First-principles data

- Cu₂MgSiTe₄ [I4̄2m]: an optimally tuned hybrid (PBE-based) tuned short-range exact-exchange admixture 34.3 %, quadratic spread of the Wannier function used to tune the functional 3.05 Å²